DFT results

rhombohedral KNaSn2Br6 (R3) by PET-OMat-S (machine-learned potential) → unit-cell volume (hexagonal axes) 1123 Å³, number of formula units Z 3
monoclinic Mg8Pt2In (C2/m) by DFT (r2SCAN) → unit cell volume (22 atoms) 436.0 Å³
CsRb3S2 (P-4m2) by DFT-PBEsol → volume of the conventional unit cell 234.8 Å³, number of formula units Z 1
AlB2-type NbB2 (P6/mmm) by LAK → volume of the unit cell (Z = 1) 28.23 Å³
InGaAlAs3 (Cm) by DFT-PBE → unit cell volume 305.6 Å³, number of atoms in the cell 12
tetragonal Re2Au5Al2Si2 (I4/mmm) by DFT (r2SCAN) → unit-cell volume 336.4 Å³, number of formula units Z 2
tetragonal MnAuNiIn (P4/nmm) by PET-OMat-S (machine-learned potential) → unit cell volume 129.9 Å³, number of atoms in the cell 8
orthorhombic ZnSi2N2 (Cmc2_1) by DFT (r2SCAN) → conventional cell volume 333.8 Å³, number of atoms in the cell 20
SrRh2As2 (I4/mmm) by DFT-PBEsol → volume of the conventional unit cell 192.7 Å³, number of formula units Z 2, volume per atom 19.27 Å³
orthorhombic Ba2Zn3Sn5 (Ibam) by DFT (r2SCAN) → unit cell volume (Z = 4) 1088 Å³
Si3Bi4 (P-43m) by WC → unit cell volume (Z = 1) 213.0 Å³
trigonal ZrP2O6F2 (P-3m1) by vdW-DF3-opt2 → conventional cell volume (11 atoms) 151.7 Å³
monoclinic Hg6MgZnS6Se2 (Cm) by PET-MAD-S 1.6 (machine-learned potential) → cell volume V (32 atoms) 822.1 Å³, volume per atom 25.69 Å³
MoNi4 (I4/m) by PET-OMAD-S (machine-learned potential) → unit cell volume 112.4 Å³, number of atoms in the cell 10
monoclinic Ag5TeO4 (C2/m) by DFT (r2SCAN) → unit cell volume (20 atoms) 294.2 Å³
3C-Ag by DFT-PBE → cell volume (4 atoms) 71.27 Å³
orthorhombic Y2Se2Te (Immm) by vdW-DF-C09 → unit cell volume (Z = 2) 308.0 Å³
V3Co (Pm-3n) by DFT-PBEsol → volume of the unit cell 96.60 Å³, number of atoms in the cell 8
Sc2Pb (P63/mmc) by hybrid DFT (HSE06) → conventional cell volume 140.3 Å³, number of atoms in the cell 6
TeS (P63/mmc) by PET-MAD-S 1.6 (machine-learned potential) (remark: doubtful: it relaxed to a cell whose proportions differ from the given one's by over 8%) → unit-cell volume 94.33 Å³, number of atoms in the cell 4
cubic V4Pd3AuNi16 (P-43m) by DFT (r2SCAN) → conventional cell volume (Z = 1) 280.4 Å³
triclinic ZnSc3AsTe4 (P1) by DFT (r2SCAN) → unit cell volume (Z = 2) 610.4 Å³
zincblende GeC by DFT (LDA) → cell volume V 92.95 Å³, number of atoms in the cell 8
tetragonal GaAlSb2 (P-4m2) by PBEsol+D3(BJ) → unit cell volume 111.9 Å³, number of formula units Z 1, volume per atom 27.97 Å³